Simulation summary

Sr4Ca3HgCo4(PO4)8 in P1 / r2SCAN+U / unit cell volume (Z = 1): 656.8 Å³
low-temperature orthorhombic La2CuO4 / PET-OMat-S (machine-learned potential) / unit cell volume (28 atoms): 390.3 Å³